Simulation summary

| Formula | Symmetry | Functional | Result |
|---|---|---|---|
| Mg8Ni2Pt | C2/m | r²SCAN | plasma frequency ω_p 5.58 eV; rms Fermi velocity ⟨v_F²⟩^(1/2) 7.39 ×10⁵ m/s; ρ_0 × λ 12.3 ×10⁻¹⁶ Ω m²; lowest free-carrier plasma energy 4.87 eV; Drude plasma energy (maximum over directions) 5.92 eV; ρ × λ (best axis) 10.9 ×10⁻¹⁶ Ω m² |
| cubic Ho4FeGa12 | Im-3m, no. 229 | r²SCAN | plasma frequency ω_p 4.01 eV; rms Fermi velocity ⟨v_F²⟩^(1/2) 6.31 ×10⁵ m/s; ρ_0 × λ 21.0 ×10⁻¹⁶ Ω m²; current spin polarization -22 % |
| Y4PdAg | F-43m | r²SCAN | plasma frequency ω_p 1.20 eV; rms Fermi velocity ⟨v_F²⟩^(1/2) 1.32 ×10⁵ m/s; ρ_0 × λ 51.6 ×10⁻¹⁶ Ω m² |
| monoclinic NiAuZn | P2_1/m, no. 11 | r²SCAN | plasma frequency ω_p 5.56 eV; rms Fermi velocity ⟨v_F²⟩^(1/2) 6.08 ×10⁵ m/s; ρ_0 × λ 10.4 ×10⁻¹⁶ Ω m²; lowest free-carrier plasma energy 5.20 eV; Drude plasma energy (maximum over directions) 6.02 eV; ρ × λ (best axis) 9.08 ×10⁻¹⁶ Ω m² |
| tetragonal Zr4CrZn3 | P4/mmm, no. 123 | r²SCAN | plasma frequency ω_p 2.67 eV; rms Fermi velocity ⟨v_F²⟩^(1/2) 3.05 ×10⁵ m/s; ρ_0 × λ 22.7 ×10⁻¹⁶ Ω m²; lowest free-carrier plasma energy 1.63 eV; Drude plasma energy (maximum over directions) 3.06 eV; ρ × λ (best axis) 17.4 ×10⁻¹⁶ Ω m² |
| La3AcH8 | Pm-3m | r²SCAN | plasma frequency ω_p 3.90 eV; rms Fermi velocity ⟨v_F²⟩^(1/2) 5.48 ×10⁵ m/s; ρ_0 × λ 18.0 ×10⁻¹⁶ Ω m² |
| tetragonal Y5PS4 | I4/m, no. 87 | r²SCAN | plasma frequency ω_p 5.62 eV; rms Fermi velocity ⟨v_F²⟩^(1/2) 7.80 ×10⁵ m/s; ρ_0 × λ 13.0 ×10⁻¹⁶ Ω m²; lowest free-carrier plasma energy 5.44 eV; Drude plasma energy (maximum over directions) 5.98 eV; ρ × λ (best axis) 11.9 ×10⁻¹⁶ Ω m² |
| VRhPd | Cmcm | r²SCAN | plasma frequency ω_p 3.76 eV; rms Fermi velocity ⟨v_F²⟩^(1/2) 3.31 ×10⁵ m/s; ρ_0 × λ 12.6 ×10⁻¹⁶ Ω m²; lowest free-carrier plasma energy 2.05 eV; Drude plasma energy (maximum over directions) 5.55 eV; ρ × λ (best axis) 6.09 ×10⁻¹⁶ Ω m² |
| tetragonal La2CuZnAl6 | P4mm, no. 99 | r²SCAN | plasma frequency ω_p 3.29 eV; rms Fermi velocity ⟨v_F²⟩^(1/2) 6.42 ×10⁵ m/s; ρ_0 × λ 32.8 ×10⁻¹⁶ Ω m²; lowest free-carrier plasma energy 2.18 eV; Drude plasma energy (maximum over directions) 3.73 eV; ρ × λ (best axis) 27.1 ×10⁻¹⁶ Ω m² |
| β-Ni3Sb | Fm-3m, no. 225 | r²SCAN | plasma frequency ω_p 6.44 eV; rms Fermi velocity ⟨v_F²⟩^(1/2) 5.74 ×10⁵ m/s; ρ_0 × λ 6.83 ×10⁻¹⁶ Ω m² |
| hexagonal CaPt3AuB | P6/mmm, no. 191 | r²SCAN | plasma frequency ω_p 4.63 eV; rms Fermi velocity ⟨v_F²⟩^(1/2) 7.45 ×10⁵ m/s; ρ_0 × λ 18.0 ×10⁻¹⁶ Ω m²; lowest free-carrier plasma energy 3.45 eV; Drude plasma energy (maximum over directions) 6.36 eV; ρ × λ (best axis) 10.4 ×10⁻¹⁶ Ω m² |
| tetragonal Sc2OsZn | P4/mmm, no. 123 | r²SCAN | plasma frequency ω_p 4.75 eV; rms Fermi velocity ⟨v_F²⟩^(1/2) 5.44 ×10⁵ m/s; ρ_0 × λ 12.4 ×10⁻¹⁶ Ω m²; lowest free-carrier plasma energy 4.43 eV; Drude plasma energy (maximum over directions) 5.31 eV; ρ × λ (best axis) 10.1 ×10⁻¹⁶ Ω m² |